DFT results

manganese metavanadate (C2/m, no. 12) by r²SCAN+U → field gradient Vzz (Mn) 5.09 ×10²¹ V/m², field gradient's asymmetry (Mn) 0.99, quadrupole coupling size (Mn) 40.6 MHz, highest NQR line (Mn) 10.8 MHz, field gradient Vzz (V) -1.61 ×10²¹ V/m², field gradient's asymmetry (V) 0.04
K4BeBi2 (R-3m, no. 166) by r²SCAN+rVV10 → field gradient Vzz (Be) -1.04 ×10²¹ V/m², field gradient's asymmetry (Be) 0.00, quadrupole coupling size (Be) 1.33 MHz, highest NQR line (Be) 0.663 MHz, field gradient Vzz (Bi) -3.44 ×10²¹ V/m², field gradient's asymmetry (Bi) 0.00
W8Cr (I4/mmm, no. 139) by DFT (r2SCAN) → field gradient Vzz (Cr) 0.77 ×10²¹ V/m², field gradient's asymmetry (Cr) 0.00, quadrupole coupling size (Cr) 2.78 MHz, highest NQR line (Cr) 1.39 MHz
Sc2GeAs (Cmcm, no. 63) by DFT (r2SCAN) → field gradient Vzz (Ge) -10.8 ×10²¹ V/m², field gradient's asymmetry (Ge) 0.36, quadrupole coupling size (Ge) 51.0 MHz, highest NQR line (Ge) 8.41 MHz, field gradient Vzz (As) -3.57 ×10²¹ V/m², field gradient's asymmetry (As) 0.06
MgPb2As2 (Cmc2_1, no. 36) by r²SCAN+rVV10 → field gradient Vzz (Mg) -0.39 ×10²¹ V/m², field gradient's asymmetry (Mg) 0.65, quadrupole coupling size (Mg) 1.86 MHz, highest NQR line (Mg) 0.520 MHz
low-temperature LiGaSi2O6 clinopyroxene by DFT (r2SCAN) → field gradient Vzz (Li) -0.11 ×10²¹ V/m², field gradient's asymmetry (Li) 0.47, quadrupole coupling size (Li) 0.106 MHz, highest NQR line (Li) 0.055 MHz, field gradient Vzz (Ga) -1.23 ×10²¹ V/m², field gradient's asymmetry (Ga) 0.61
Ba2Cu6GaAl (R-3m, no. 166) by DFT (r2SCAN) → field gradient Vzz (Ba) -6.67 ×10²¹ V/m², field gradient's asymmetry (Ba) 0.00, quadrupole coupling size (Ba) 38.1 MHz, highest NQR line (Ba) 19.0 MHz, field gradient Vzz (Cu) -2.96 ×10²¹ V/m², field gradient's asymmetry (Cu) 0.89
Tl3OsF8 (P63mc) by DFT (r2SCAN) → field gradient Vzz (Tl) -21.6 ×10²¹ V/m², field gradient's asymmetry (Tl) 0.31
Rb2TaOCl5 (I4mm, no. 107) by r²SCAN+rVV10 → field gradient Vzz (Rb) -2.20 ×10²¹ V/m², field gradient's asymmetry (Rb) 0.63, quadrupole coupling size (Rb) 7.09 MHz, highest NQR line (Rb) 3.77 MHz, field gradient Vzz (Ta) -35.3 ×10²¹ V/m², field gradient's asymmetry (Ta) 0.00
SrCa7Mn5Ti3O22 (P1, no. 1) by r²SCAN+U → field gradient Vzz (Sr) 10.2 ×10²¹ V/m², field gradient's asymmetry (Sr) 0.92, quadrupole coupling size (Sr) 75.2 MHz, highest NQR line (Sr) 11.6 MHz
Y2PtAl (P21/m) by DFT (r2SCAN) → field gradient Vzz (Al) 2.70 ×10²¹ V/m², field gradient's asymmetry (Al) 0.21, quadrupole coupling size (Al) 9.59 MHz, highest NQR line (Al) 2.85 MHz
ordered NiIn0.5Ga0.5 (P4/mmm, no. 123) by DFT (r2SCAN) → field gradient Vzz (Ni) -0.46 ×10²¹ V/m², field gradient's asymmetry (Ni) 0.00, quadrupole coupling size (Ni) 1.80 MHz, highest NQR line (Ni) 0.899 MHz, field gradient Vzz (In) -3.44 ×10²¹ V/m², field gradient's asymmetry (In) 0.00
KMnUS3 (Cmcm, no. 63) by DFT (r2SCAN) → field gradient Vzz (K) -0.39 ×10²¹ V/m², field gradient's asymmetry (K) 0.43, quadrupole coupling size (K) 0.573 MHz, highest NQR line (K) 0.295 MHz, field gradient Vzz (Mn) -4.85 ×10²¹ V/m², field gradient's asymmetry (Mn) 0.06
Y8Sb3AsTe4 (R-3m, no. 166) by r²SCAN+rVV10 → field gradient Vzz (Sb) 1.25 ×10²¹ V/m², field gradient's asymmetry (Sb) 0.71, quadrupole coupling size (Sb) 16.3 MHz, highest NQR line (Sb) 4.54 MHz, field gradient Vzz (As) 1.19 ×10²¹ V/m², field gradient's asymmetry (As) 0.00
YbAsS (Pnma, no. 62) by DFT (r2SCAN) → field gradient Vzz (As) -14.3 ×10²¹ V/m², field gradient's asymmetry (As) 0.60, quadrupole coupling size (As) 107 MHz, highest NQR line (As) 56.8 MHz
C3H11ClNOP (P-1, no. 2) by r²SCAN+rVV10 → field gradient Vzz (N) 3.36 ×10²¹ V/m², field gradient's asymmetry (N) 0.39, quadrupole coupling size (N) 1.66 MHz, highest NQR line (N) 1.41 MHz, field gradient Vzz (Cl) 2.53 ×10²¹ V/m², field gradient's asymmetry (Cl) 0.37
Zr3InN (C2/m, no. 12) by DFT (r2SCAN) → field gradient Vzz (In) -11.3 ×10²¹ V/m², field gradient's asymmetry (In) 0.94, quadrupole coupling size (In) 211 MHz, highest NQR line (In) 32.6 MHz, field gradient Vzz (N) 0.25 ×10²¹ V/m², field gradient's asymmetry (N) 0.12
Ba2MnZn2As2O2 (I4/mmm) by DFT (r2SCAN) → field gradient Vzz (Ba) -0.03 ×10²¹ V/m², field gradient Vzz (Mn) 13.1 ×10²¹ V/m², field gradient's asymmetry (Mn) 0.00, quadrupole coupling size (Mn) 104 MHz, highest NQR line (Mn) 31.3 MHz, field gradient Vzz (Zn) -0.70 ×10²¹ V/m²
CaPt3O4 (Pm-3n) by DFT (r2SCAN) → field gradient Vzz (Ca) 0.00 ×10²¹ V/m², field gradient Vzz (O) -13.8 ×10²¹ V/m², field gradient's asymmetry (O) 0.00, quadrupole coupling size (O) 8.57 MHz, highest NQR line (O) 2.57 MHz
AgNiFeF6 (P-31c) by r²SCAN+U → field gradient Vzz (Ag) -1.02 ×10²¹ V/m², field gradient's asymmetry (Ag) 0.00, field gradient Vzz (Ni) 0.55 ×10²¹ V/m², field gradient's asymmetry (Ni) 0.00, quadrupole coupling size (Ni) 2.14 MHz, highest NQR line (Ni) 1.07 MHz
YNi2Zn4 (P4_2/mnm, no. 136) by DFT (r2SCAN) → field gradient Vzz (Zn) 4.35 ×10²¹ V/m², field gradient's asymmetry (Zn) 0.32, quadrupole coupling size (Zn) 12.8 MHz, highest NQR line (Zn) 3.78 MHz
IrSnAs (P2_1/c, no. 14) by DFT (r2SCAN) → field gradient Vzz (Sn) 21.2 ×10²¹ V/m², field gradient's asymmetry (Sn) 0.16, field gradient Vzz (As) -8.34 ×10²¹ V/m², field gradient's asymmetry (As) 0.32, quadrupole coupling size (As) 62.7 MHz, highest NQR line (As) 31.9 MHz
Ba3Ir2Ga (P2_1/c, no. 14) by DFT (r2SCAN) → field gradient Vzz (Ga) -17.1 ×10²¹ V/m², field gradient's asymmetry (Ga) 0.02, quadrupole coupling size (Ga) 70.6 MHz, highest NQR line (Ga) 35.3 MHz
Ag3VSe2S2 (Cmm2, no. 35) by r²SCAN+rVV10 → field gradient Vzz (S) -1.53 ×10²¹ V/m², field gradient's asymmetry (S) 0.04, quadrupole coupling size (S) 2.57 MHz, highest NQR line (S) 1.29 MHz
CaMnO2 (Pmmn, no. 59) by r²SCAN+U → field gradient Vzz (Ca) 1.18 ×10²¹ V/m², field gradient's asymmetry (Ca) 0.47, quadrupole coupling size (Ca) 1.16 MHz, highest NQR line (Ca) 0.243 MHz, field gradient Vzz (Mn) 3.07 ×10²¹ V/m², field gradient's asymmetry (Mn) 0.48
antiperovskite Gd3AlC by DFT (r2SCAN) → field gradient Vzz (Gd) -43.2 ×10²¹ V/m², field gradient's asymmetry (Gd) 0.00, quadrupole coupling size (Gd) 1327 MHz, highest NQR line (Gd) 664 MHz, field gradient Vzz (Al) -0.19 ×10²¹ V/m², field gradient's asymmetry (Al) 0.00
CsLiInBr3 (P2_1/m, no. 11) by r²SCAN+rVV10 → field gradient Vzz (Cs) -4.25 ×10²¹ V/m², field gradient's asymmetry (Cs) 0.13, quadrupole coupling size (Cs) 0.353 MHz, highest NQR line (Cs) 0.075 MHz, field gradient Vzz (Li) 0.056 ×10²¹ V/m², field gradient's asymmetry (Li) 0.71
NiAl2S4 (P4122) by DFT (r2SCAN) → field gradient Vzz (Ni) 0.56 ×10²¹ V/m², field gradient's asymmetry (Ni) 0.82, quadrupole coupling size (Ni) 2.20 MHz, highest NQR line (Ni) 1.22 MHz
manganese diselenide (R-3m, no. 166) by r²SCAN+rVV10 → field gradient Vzz (Mn) 0.11 ×10²¹ V/m², field gradient's asymmetry (Mn) 0.10, quadrupole coupling size (Mn) 0.843 MHz, highest NQR line (Mn) 0.252 MHz, field gradient Vzz (Se) -2.09 ×10²¹ V/m², field gradient's asymmetry (Se) 0.00
AgV4S8 (C2/m, no. 12) by DFT (r2SCAN) → field gradient Vzz (Ag) -5.11 ×10²¹ V/m², field gradient's asymmetry (Ag) 0.90
LaSc (P4/mmm, no. 123) by DFT (r2SCAN) → field gradient Vzz (La) -3.45 ×10²¹ V/m², field gradient's asymmetry (La) 0.00, quadrupole coupling size (La) 17.2 MHz, highest NQR line (La) 3.68 MHz, field gradient Vzz (Sc) 1.48 ×10²¹ V/m², field gradient's asymmetry (Sc) 0.00
LaPd2Ge3 (I4/mmm, no. 139) by DFT (r2SCAN) → field gradient Vzz (La) 1.02 ×10²¹ V/m², field gradient's asymmetry (La) 0.00, quadrupole coupling size (La) 5.06 MHz, highest NQR line (La) 1.08 MHz